| Compound | Symmetry | Functional | Result |
|---|---|---|---|
| rhombohedral Mg3AgZn8 | R3m | r2SCAN meta-GGA | ε″ (interband, 0.5 eV) 41; ε″ (interband, 0.75 eV) 56; ε″ (interband, 1 eV) 72; ε″ (interband, 1.25 eV) 53; ε″ (interband, 1.5 eV) 43; ε″ (interband, 2 eV) 41 |
| monoclinic Nb4Pt | C2/m | r2SCAN meta-GGA | ε″ (interband, 0.5 eV) 108; ε″ (interband, 0.75 eV) 93; ε″ (interband, 1 eV) 71; ε″ (interband, 1.25 eV) 52; ε″ (interband, 1.5 eV) 43; ε″ (interband, 2 eV) 31 |
| cubic Mg2Ir6B | Fm-3m | r2SCAN meta-GGA | ε″ (interband, 3 eV) 13; ε″ (interband, 5 eV) 8.6 |
| tetragonal Co2Ni9Zn | P4/mmm | r2SCAN meta-GGA | ε″ (interband, 0.5 eV) 52; ε″ (interband, 0.75 eV) 55; ε″ (interband, 1 eV) 57; ε″ (interband, 1.25 eV) 38; ε″ (interband, 1.5 eV) 30; ε″ (interband, 2 eV) 23 |
| Ru2Si | C2/m | r2SCAN meta-GGA | ε″ (interband, 3 eV) 27; ε″ (interband, 5 eV) 8.4 |
| orthorhombic Ag4Au3 | Immm | r2SCAN meta-GGA | ε″ (interband, 3 eV) 5.3; ε″ (interband, 5 eV) 4.4 |
| monoclinic RuSbP | P2_1/c | r2SCAN meta-GGA | ε″ (interband, 3 eV) 17; ε″ (interband, 5 eV) 15 |
| rhombohedral Sc4Ni2RuGa | R-3m | r2SCAN meta-GGA | ε″ (interband, 0.5 eV) 96; ε″ (interband, 0.75 eV) 52; ε″ (interband, 1 eV) 24; ε″ (interband, 1.25 eV) 15; ε″ (interband, 1.5 eV) 9.4; ε″ (interband, 2 eV) 11 |
| tetragonal LaMgB12 | P4/mmm | r2SCAN meta-GGA | ε″ (interband, 0.5 eV) 15; ε″ (interband, 0.75 eV) 5.5; ε″ (interband, 1 eV) 5.5; ε″ (interband, 1.25 eV) 3.8; ε″ (interband, 1.5 eV) 2.2; ε″ (interband, 2 eV) 1.3 |
| Nb4SnB2As | P-6m2 | r2SCAN meta-GGA | ε″ (interband, 3 eV) 16; ε″ (interband, 5 eV) 15 |
| PtAgIn4 | P4/mmm | r2SCAN meta-GGA | ε″ (interband, 0.5 eV) 48; ε″ (interband, 0.75 eV) 31; ε″ (interband, 1 eV) 27; ε″ (interband, 1.25 eV) 20; ε″ (interband, 1.5 eV) 15; ε″ (interband, 2 eV) 17 |
| Mg2NiIn3 | Cmcm | r2SCAN meta-GGA | ε″ (interband, 0.5 eV) 85; ε″ (interband, 0.75 eV) 56; ε″ (interband, 1 eV) 45; ε″ (interband, 1.25 eV) 36; ε″ (interband, 1.5 eV) 34; ε″ (interband, 2 eV) 33 |
| monoclinic BaAg2Bi2O6 | C2/m | r2SCAN meta-GGA | ε″ (interband, 0.5 eV) 20; ε″ (interband, 0.75 eV) 6.7; ε″ (interband, 1 eV) 2.2; ε″ (interband, 1.25 eV) 0.87; ε″ (interband, 1.5 eV) 1.2; ε″ (interband, 2 eV) 1.6 |
| hexagonal CaRh6Si3As | P-6m2 | r2SCAN meta-GGA | ε″ (interband, 0.5 eV) 18; ε″ (interband, 0.75 eV) 43; ε″ (interband, 1 eV) 28; ε″ (interband, 1.25 eV) 22; ε″ (interband, 1.5 eV) 25; ε″ (interband, 2 eV) 24 |
| orthorhombic CaNi2In | Pmma | r2SCAN meta-GGA | ε″ (interband, 0.5 eV) 71; ε″ (interband, 0.75 eV) 52; ε″ (interband, 1 eV) 31; ε″ (interband, 1.25 eV) 22; ε″ (interband, 1.5 eV) 20; ε″ (interband, 2 eV) 17 |
| Nb2Ni2Pt | P4/mbm | r2SCAN meta-GGA | ε″ (interband, 3 eV) 29; ε″ (interband, 5 eV) 11 |